First-principles data

DFT (r2SCAN) gives ordered Ti2Ge0.5Si0.5 (#124) a Bader volume averaged over Ti sites of 13.4 Å^3, a Bader volume averaged over Ge sites of 20.7 Å^3 and a Bader volume averaged over Si sites of 20.4 Å^3.
DFT (r2SCAN) predicts that BaCu3Zn9 (#12) has a Bader volume averaged over Ba sites of 23.8 Å^3, a Bader volume averaged over Cu sites of 14.5 Å^3 and a Bader volume averaged over Zn sites of 15.5 Å^3.
DFT (r2SCAN) predicts that ordered Mg1.5Zn1.5Pd (#63) has a Bader volume averaged over Mg sites of 6.4 Å^3, a Bader volume averaged over Pd sites of 26.0 Å^3 and a Bader volume averaged over Zn sites of 20.0 Å^3.
DFT (r2SCAN) predicts that PbYCuS3 (#62) has a Bader volume averaged over Pb sites of 23.6 Å^3, a Bader volume averaged over Y sites of 14.2 Å^3, a Bader volume averaged over Cu sites of 13.0 Å^3 and a Bader volume averaged over S sites of 26.6 Å^3.
DFT (r2SCAN) gives Mg2Ag7Sn2Bi (Cmmm) a Bader volume averaged over Mg sites of 6.7 Å^3, a Bader volume averaged over Ag sites of 21.9 Å^3, a Bader volume averaged over Sn sites of 28.0 Å^3 and a Bader volume averaged over Bi sites of 24.6 Å^3.
DFT (r2SCAN) gives Ti2VMo (#225) a Bader volume averaged over Ti sites of 11.5 Å^3, a Bader volume averaged over V sites of 15.6 Å^3 and a Bader volume averaged over Mo sites of 25.0 Å^3.
r2SCAN+rVV10 predicts that BaYAu2Sb2 (#164) has a Bader volume averaged over Ba sites of 28.4 Å^3, a Bader volume averaged over Y sites of 16.0 Å^3, a Bader volume averaged over Au sites of 28.3 Å^3 and a Bader volume averaged over Sb sites of 31.2 Å^3.
DFT (r2SCAN) gives Sr2Pd3Si (#166) a Bader volume averaged over Sr sites of 17.4 Å^3, a Bader volume averaged over Pd sites of 21.7 Å^3 and a Bader volume averaged over Si sites of 19.3 Å^3.
DFT (r2SCAN) gives Hf2Zr3Rh3 (#71) a Bader volume averaged over Hf sites of 18.3 Å^3, a Bader volume averaged over Zr sites of 14.6 Å^3 and a Bader volume averaged over Rh sites of 22.9 Å^3.
DFT (r2SCAN) gives Y2AuSi (#38) a Bader volume averaged over Y sites of 16.3 Å^3, a Bader volume averaged over Au sites of 32.0 Å^3 and a Bader volume averaged over Si sites of 28.9 Å^3.
DFT (r2SCAN) predicts that Sc3OsO (Cmcm) has a Bader volume averaged over Sc sites of 11.5 Å^3, a Bader volume averaged over Os sites of 33.0 Å^3 and a Bader volume averaged over O sites of 12.8 Å^3.
DFT (r2SCAN) gives LaNiRhZn (#160) a Bader volume averaged over La sites of 22.8 Å^3, a Bader volume averaged over Ni sites of 16.3 Å^3, a Bader volume averaged over Rh sites of 21.6 Å^3 and a Bader volume averaged over Zn sites of 16.0 Å^3.
r2SCAN+rVV10 predicts that BiGaSe3 (#11) has a Bader volume averaged over Bi sites of 25.4 Å^3, a Bader volume averaged over Ga sites of 14.8 Å^3 and a Bader volume averaged over Se sites of 35.8 Å^3.
DFT (r2SCAN) gives K3SmGa3B12S12I (#182) a Bader volume averaged over K sites of 24.2 Å^3, a Bader volume averaged over Sm sites of 18.8 Å^3, a Bader volume averaged over Ga sites of 12.5 Å^3, a Bader volume averaged over B sites of 5.8 Å^3, a Bader volume averaged over S sites of 31.6 Å^3 and a Bader volume averaged over I sites of 66.1 Å^3.
r2SCAN+rVV10 gives Tl4GeS4 (#9) a Bader volume averaged over Tl sites of 29.8 Å^3, a Bader volume averaged over Ge sites of 12.4 Å^3 and a Bader volume averaged over S sites of 28.5 Å^3.
DFT (r2SCAN) predicts that CaPaV2O8 (#119) has a Bader volume averaged over Ca sites of 11.2 Å^3, a Bader volume averaged over Pa sites of 15.3 Å^3, a Bader volume averaged over V sites of 7.8 Å^3 and a Bader volume averaged over O sites of 15.0 Å^3.
DFT (r2SCAN) predicts that Rb2MoO4 (#12) has a Bader volume averaged over Rb sites of 26.1 Å^3, a Bader volume averaged over Mo sites of 11.6 Å^3 and a Bader volume averaged over O sites of 19.3 Å^3.
DFT (r2SCAN) gives Y11Ni4In9 (#65) a Bader volume averaged over Y sites of 17.4 Å^3, a Bader volume averaged over Ni sites of 22.2 Å^3 and a Bader volume averaged over In sites of 32.0 Å^3.
DFT (r2SCAN) predicts that MgPtAu4 (C2/c) has a Bader volume averaged over Mg sites of 5.5 Å^3, a Bader volume averaged over Pt sites of 19.2 Å^3 and a Bader volume averaged over Au sites of 19.2 Å^3.
r2SCAN+rVV10 gives SbTeSe3 (P21/m) a Bader volume averaged over Sb sites of 21.1 Å^3, a Bader volume averaged over Te sites of 30.2 Å^3 and a Bader volume averaged over Se sites of 32.1 Å^3.
DFT (r2SCAN) gives Ti4C3P (#166) a Bader volume averaged over Ti sites of 8.2 Å^3, a Bader volume averaged over C sites of 13.0 Å^3 and a Bader volume averaged over P sites of 19.0 Å^3.
DFT (r2SCAN) gives CuVF6 (I4/mmm) a Bader volume averaged over Cu sites of 8.9 Å^3, a Bader volume averaged over V sites of 6.5 Å^3 and a Bader volume averaged over F sites of 14.9 Å^3.
DFT (r2SCAN) gives thortveitite-type Sc2Ge2O7 (#12) a Bader volume averaged over Sc sites of 8.9 Å^3, a Bader volume averaged over Ge sites of 7.1 Å^3 and a Bader volume averaged over O sites of 15.0 Å^3.
DFT (r2SCAN) gives ZrMnFe (#38) a Bader volume averaged over Zr sites of 15.3 Å^3, a Bader volume averaged over Mn sites of 15.8 Å^3 and a Bader volume averaged over Fe sites of 15.9 Å^3.
DFT (r2SCAN) predicts that ordered ZnGa0.5Al2.5 (#63) has a Bader volume averaged over Zn sites of 17.4 Å^3, a Bader volume averaged over Ga sites of 21.7 Å^3 and a Bader volume averaged over Al sites of 15.9 Å^3.
r2SCAN+rVV10 predicts that C8H18Cl4Si2 (#2) has a Bader volume averaged over Si sites of 8.6 Å^3, a Bader volume averaged over C sites of 9.6 Å^3, a Bader volume averaged over H sites of 7.1 Å^3 and a Bader volume averaged over Cl sites of 33.5 Å^3.
DFT (r2SCAN) predicts that Ba6ZnIn5 (#65) has a Bader volume averaged over Ba sites of 31.4 Å^3, a Bader volume averaged over Zn sites of 38.3 Å^3 and a Bader volume averaged over In sites of 46.1 Å^3.
r2SCAN+rVV10 predicts that C13H11ClCuN3 (Cmc21) has a Bader volume averaged over Cu sites of 18.1 Å^3, a Bader volume averaged over C sites of 10.1 Å^3, a Bader volume averaged over N sites of 15.6 Å^3, a Bader volume averaged over H sites of 5.1 Å^3 and a Bader volume averaged over Cl sites of 29.7 Å^3.
DFT (r2SCAN) predicts that Sc4SbN2S (#187) has a Bader volume averaged over Sc sites of 10.2 Å^3, a Bader volume averaged over Sb sites of 30.6 Å^3, a Bader volume averaged over N sites of 15.5 Å^3 and a Bader volume averaged over S sites of 22.4 Å^3.
DFT (r2SCAN) predicts that LaSc2Cu4Al (#166) has a Bader volume averaged over La sites of 25.2 Å^3, a Bader volume averaged over Sc sites of 11.7 Å^3, a Bader volume averaged over Cu sites of 21.9 Å^3 and a Bader volume averaged over Al sites of 12.1 Å^3.
r2SCAN+rVV10 gives Rb2CaNpTe4 (#10) a Bader volume averaged over Rb sites of 30.1 Å^3, a Bader volume averaged over Ca sites of 14.9 Å^3, a Bader volume averaged over Np sites of 22.8 Å^3 and a Bader volume averaged over Te sites of 51.4 Å^3.
DFT (r2SCAN) gives SrCuN (#62) a Bader volume averaged over Sr sites of 18.6 Å^3, a Bader volume averaged over Cu sites of 18.7 Å^3 and a Bader volume averaged over N sites of 15.9 Å^3.